Simulation summary

Ca₃C₃Se (P6̄m2); DFT (r2SCAN) (remark: signs depend on the cell's orientation); electro-optic tensor element r22 1.46 pm/V
intermetallic InGa₂ (I4/mmm); DFT (r2SCAN); mean atomic volume 20.7 Å³/atom
intermetallic Y₂Ni₂In (P4/mbm); DFT (r2SCAN); electronic DOS at the Fermi energy 0.63 per eV per atom
calcium silver protactinium sulfide (CaAgPaS₄) (Imma); r2SCAN+rVV10; electron effective mass m* 4.70 m_0
RbLiSe (P4/nmm), -1.2% uniaxial strain along [100]; rev-vdW-DF2; calculated electronic band gap 2.18 eV
Sc₆Si₁₀O₂₉ (P1̄); DFT (r2SCAN); ΔHf -3.30 eV atom⁻¹
AcAuAsH (P3m1), neutral vacant actinium site, 32-atom simulation cell; DFT (r2SCAN); mean outward displacement of first-shell atoms from the defect site 0.039 Å; maximum atomic displacement in the host lattice 0.094 Å
Al₂NP (Pmn2₁); AM05; calculated min. direct gap 0.222 eV
TlLuTe2 (P63/mmc); DFT (PBEsol) (remark: without LO-TO splitting); highest-frequency Γ mode without LO–TO splitting 157 cm^-1
ε-Ni₃N(0001) grown on fcc Cu(111), coincidence cell 2; r2SCAN+rVV10; interface separation energy 3.91 J m⁻²; shortest interfacial contact distance 2.30 Å; ΔΦ (film relative to the substrate) 0.385 eV
Y3AuO (Pnma), (010) surface; r2SCAN+rVV10; surface energy per unit area 1.49 J m⁻²
cesium indium chromium chloride (Cs₂InCrCl₆) (Fm3̄m); r2SCAN+U+rVV10; magnetic moment per atom 0.00 μB per atom
Hf3ZrO8 (I-42m), Co on Hf's site, site 4d at 0 0.5 0.25; hybrid DFT (HSE06) (remark: further charges may be stable); transition level ε(+3/+2) measured from the VBM 1.23 eV; transition level ε(+3/+2) measured down from the CBM 4.94 eV; transition level ε(+2/−1) measured from the VBM 1.32 eV; transition level ε(+2/−1) measured down from the CBM 4.85 eV; transition level ε(−1/−2) measured from the VBM 1.96 eV; transition level ε(−1/−2) measured down from the CBM 4.22 eV
intermetallic LaMg₂AuIn (I4mm); DFT (r2SCAN); reflectivity at 450 nm 53 %; reflectivity at 550 nm 61 %; reflectivity at 633 nm 62 %; reflectivity at 650 nm 63 %
Ba3Ni2Ga9 (Immm); DFT (r2SCAN); mean atomic volume 21.9 Å³/atom
tantalum iridium silicide (TaIrSi) (Pnma); HSE06 + SOC; thermoelectric power of the undoped crystal at room temperature -3 μV/K; thermoelectric power of the undoped crystal at 600 K -6 μV/K; thermoelectric power of the undoped crystal at 900 K -8 μV/K
intermetallic TiTa₃Fe₄ (P4/mmm); r2SCAN + SOC; m_orb(Ti) for M ∥ c -0.009 μB
lanthanum cadmium sulfide (La₂CdS₄) (Fd3̄m); SevenNet-0 (machine-learned potential); lowest optical phonon frequency at Γ (imaginary shown as negative) 41.92 cm^-1
RbAgSeCl₆ (P312); r2SCAN+rVV10 shifted to the HSE06 gap; E_onset (direct absorption, α = 1/μm) 3.28 eV; calculated absorption onset relative to the band gap 0.03 eV; E_onset (direct absorption, α = 10/μm) 3.35 eV; absorption coefficient at 589 nm from direct transitions 0.00 per μm; limiting efficiency of a 0.5-micrometre-thick solar cell based on the direct absorption spectrum 2.2 %
GaZn2SbSO5 (P1); r2SCAN+D3(BJ) (remark: doubtful: it includes the strain energy of another functional's geometry); ΔHf -1.45 eV atom⁻¹
Pm-3m SrTiO3(110) on Pn-3m SiC2N4(110); r2SCAN+rVV10 with HSE06 band edges; valence band offset ΔEv (positive if lower in the substrate) -0.35 eV; conduction band offset ΔEc (positive if lower in the substrate) -2.57 eV
CaAu2Zn3 (P6/mmm); DFT (r2SCAN); minimum Au–Zn interatomic distance 2.68 Å; minimum Ca–Au interatomic distance 3.12 Å
CdSe(0001)/CoSi₂ interface; DFT (r2SCAN); interfacial energy γ 1.48 J m⁻²
Rh₂(SO₄)₃ (rhodium sulfate) (R3̄); DFT (r2SCAN); maximum polar LO phonon wavenumber 1248 cm^-1
lithium chromium tungsten oxide (Li₄CrW₃O₁₂) (P1); r2SCAN+U shifted to the HSE06 gap; n(589 nm) at 32° from the b axis 2.11; principal refractive index at 589 nm (31° from a) 2.22; c-axis refractive index at 589 nm 2.57
BaCaCdAs2 (Cmc21); PET-MAD-S 1.6 (machine-learned potential); lowest optical phonon frequency at Γ (imaginary shown as negative) 57.44 cm^-1
Ba₂Mn₃Sb₂O₂ (I4/mmm); DFT (r2SCAN); theoretical density 6.00 g/cc; ΔE vs. competing phases 8 meV atom⁻¹; cohesive energy 4.21 eV atom⁻¹; density of states at the Fermi energy 0.16 per eV per atom
intermetallic Fe₄Rh₃Pt (Pmma); r2SCAN + SOC; spin part of the magnetisation 1.79 T
potassium thallium gadolinium iodide (K₂TlGdI₆) (C2); r2SCAN+rVV10; elastic shear modulus 3.6 GPa; Young's modulus 9.6 GPa; ν 0.33; theoretical density 4.35 g/cc; bulk modulus B 8.7 GPa; A^U 1.9
rubidium barium neptunium oxide (Rb₂BaNp₂O₇) (I4/mmm); r2SCAN+U; mean Bader charge on rubidium atoms 0.85 e; mean Bader charge on barium atoms 1.60 e; mean Bader charge on neptunium atoms 2.66 e; mean Bader charge on oxygen atoms -1.23 e
Rh(001) deposited on Sc₂Si₂O₇(111); r2SCAN+rVV10 (remark: this method failed a lab check: a work of adhesion's change between two substrates); work of interfacial separation per unit area 1.24 J m⁻²; work of adhesion (capped at twice the metal surface energy) 1.24 J m⁻²; equilibrium contact angle 127 °
ordered Sr₀.₅Ca₀.₅Al (Amm2); DFT (r2SCAN); PDOS(EF) of strontium 4d orbitals per eV per atom of Sr 0.49; PDOS(EF) of calcium 3d orbitals per eV per atom of Ca 0.43; PDOS(EF) of aluminum 3p orbitals per eV per atom of Al 0.71